r2SCAN run on MgSc6Hf(AsO4)8 [I-42m] finished: cell volume (96 atoms) = 1104 Å³
PBEsol run on Li6Ag2Sn [R-3m] finished: cell volume (hexagonal axes, Z = 3) = 436.0 Å³
r2SCAN+rVV10 run on Au2S [Pn-3m] finished: cell volume (Z = 2) = 144.7 Å³
AM05 run on Ru2AlSi2 [P-3m1] finished: cell volume (5 atoms) = 70.99 Å³
r2SCAN run on CsLaFeTaO6 [F-43m] finished: cell volume (40 atoms) = 529.8 Å³, volume per atom = 13.24 Å³
r2SCAN+rVV10 run on BaBe2(BO3)F3 [P6322] finished: cell volume (Z = 2) = 234.6 Å³
r2SCAN run on La2FeTe4 [P21/m] finished: cell volume = 1247 Å³, number of atoms in the cell = 42
r2SCAN run on Ag6Cd3Sb4Se9S3 [P1] finished: cell volume = 684.5 Å³, number of formula units Z = 1, volume per atom = 27.38 Å³